Calculations on Pd₂Cd₅Ag [Cmmm, #65] with LDA yield a lowest optical phonon at the zone centre (negative if imaginary) of 21.91 cm⁻¹. With PBEsol, we obtain for LaPtAsO₆ [P312, #149] a lowest optical phonon at the zone centre (negative if imaginary) of 118.6 cm⁻¹, a mean electronic relative permittivity of 5.109, a long-wavelength refractive index (mean over directions) of 2.260 and a birefringence (extraordinary less ordinary index) of -0.258. With PET-OMat-S (machine-learned potential), we obtain for full-Heusler MnCo₂Ge (at 7.5 gigapascals) a lowest optical phonon at the zone centre (negative if imaginary) of 229.0 cm⁻¹. With PET-OMAD-S (machine-learned potential), we obtain for TiAgInSn [Pmmm, #47] a lowest optical phonon at the zone centre (negative if imaginary) of 87.15 cm⁻¹. Calculations on AlB2-type VB₂ (+3% axial strain in the [0001] direction) with r2SCAN yield a lowest optical phonon at the zone centre (negative if imaginary) of 458.4 cm⁻¹. Calculations on NiZrF₆ [R3̄, #148] with r2SCAN (remark: doubtful: the cell may not be fully relaxed) yield a lowest optical phonon at the zone centre (negative if imaginary) of -31.05 cm⁻¹. With r2SCAN, we obtain for cubic V₃Si (+1.6% axial strain in the [111] direction) (remark: doubtful) a lowest optical phonon at the zone centre (negative if imaginary) of 120.6 cm⁻¹. With PET-MAD-S 1.6+D3(BJ) (machine-learned potential), we obtain for SrSF₆ [C2, #5] a lowest optical phonon at the zone centre (negative if imaginary) of 61.45 cm⁻¹.